{"formula": "orthorhombic ZnHg₂Te₃", "sg": "I2₁2₁2₁, No. 24", "xc": "Stillinger-Weber (force field)", "bulk modulus [GPa]": 53}
{"formula": "orthorhombic ZrNb₂Rh₅", "sg": "Pbam, No. 55", "xc": "r²SCAN", "resistivity times mean free path along worst axis [×10⁻¹⁶ Ω m²]": 22.4}
{"formula": "cubic GaP", "case": "P antisite on the Ga site", "xc": "DD-RSH-CAM", "emission width at 300 K (electron capture at charge +2) [eV]": 0.31}
{"formula": "rhombohedral Ag₃AsO₄", "sg": "R3c, No. 161", "xc": "r2SCAN + SOC", "remark": "The undoped crystal's own electrons and holes change the coefficient by 10 μV/K or more up to 10¹⁸ per cm³ at 300 K, up to 10²⁰ at 600 K and up to 10²⁰ at 900 K, and the second set's often at heavier doping and lower temperature too. Those values, of which some even have their sign reversed, hang on the gap, and on giving electrons and holes the same relaxation time. r2SCAN usually makes a gap too narrow. HSE06 gives these bands a gap of 1.40 eV", "undoped Seebeck coefficient (a, 300 K) [μV/K]": -383, "undoped Seebeck coefficient (a, 600 K) [μV/K]": -241, "undoped Seebeck coefficient (a, 900 K) [μV/K]": -195, "undoped Seebeck coefficient (c, 300 K) [μV/K]": -462, "undoped Seebeck coefficient (c, 600 K) [μV/K]": -267, "undoped Seebeck coefficient (c, 900 K) [μV/K]": -204}